Ta4FeRu3 (I4/mmm) by r2SCAN + SOC → spin magnetisation 0.23 T
Cr₃O₈ (Pnnm, #58) by r2SCAN + SOC → spin magnetisation 0.15 T
MgNiRh14 (P4/mmm) by r2SCAN + SOC → spin magnetisation 0.15 T
Co₂Ni (Immm, #71) by r2SCAN + SOC → spin magnetisation 1.59 T
BaMn(PO4)2 (P-3) by r2SCAN + SOC → spin magnetisation 0.23 T
Ni3PdN (Cmmm) by r2SCAN + SOC → spin magnetisation 0.20 T
Ce₂Co₁₅Al₂ (R-3m, #166) by r2SCAN + SOC → spin magnetisation 1.02 T
C₁₄H₂₆MnO₂₀S₂ (P-1, #2) by r2SCAN + SOC → spin magnetisation 0.10 T
Mn2VF8 (I-42m) by r2SCAN + SOC → spin magnetisation 1.04 T
CaCo₉Si₄ (I4/mcm, #140) by r2SCAN + SOC → spin magnetisation 0.63 T
TaCrP (Pnma, #62) by r2SCAN + SOC → spin magnetisation 0.52 T
CrCo₅P (P4/mmm, #123) by r2SCAN + SOC → spin magnetisation 0.27 T
WFe2 (Fd-3m) by r2SCAN + SOC → spin magnetisation 1.50 T
MoFeNiPt (I-4m2) by r2SCAN + SOC → spin magnetisation 0.53 T
Fe4Ni5Pt4 (I4/m) by r2SCAN + SOC → spin magnetisation 1.27 T
Fe₃Rh₅ (Cmmm, #65) by r2SCAN + SOC → spin magnetisation 1.43 T
Tl₂InVF₆ (P-1, #2) by r2SCAN + SOC → spin magnetisation 0.13 T
Ni₄Pd₅ (Immm, #71) by r2SCAN + SOC → spin magnetisation 0.53 T
MgNi₄Rh (F-43m, #216) by r2SCAN + SOC → spin magnetisation 0.48 T
Fe₆CoRh (P4/mmm, #123) by r2SCAN + SOC → spin magnetisation 2.34 T
V₃CrNi₁₂ (P4/mmm, #123) by r2SCAN + SOC → spin magnetisation 0.36 T
NiMn₂Te₄ (Fd-3m, #227) by r2SCAN + SOC → spin magnetisation 0.42 T
FeCo2Pt (I-4m2) by r2SCAN + SOC → spin magnetisation 1.67 T
Fe2Pt4Cu3 (C2/m) by r2SCAN + SOC → spin magnetisation 0.74 T